monoclinic AlGeN3Zn in Cc | r²SCAN | cell volume (Z = 4) 265.2 Å³